Computed values

ThSiO4 (space group I41/amd), at 300 K
functional: DFT-r2SCAN
median mean free path of heat-carrying phonons: 92 nm
median phonon group velocity (heat-carrying modes): 3.1 km/s
median relaxation time of heat-carrying phonons: 26 ps

triclinic arsenic dioxide (space group P-1, triclinic), temperature: 300 K
functional: r2SCAN+rVV10
median mean free path of heat-carrying phonons: 41 nm
median phonon group velocity (heat-carrying modes): 2.4 km/s
median relaxation time of heat-carrying phonons: 15 ps